Simulation summary

Gd8Mg4Ni7 (Amm2) | DFT-r2SCAN | volume of the conventional unit cell (38 atoms) 813.2 Å³
Nb2ZrN3 (I4/mmm) | PET-OMat-S (machine-learned potential) | volume of the conventional unit cell 137.9 Å³ | number of atoms in the cell 12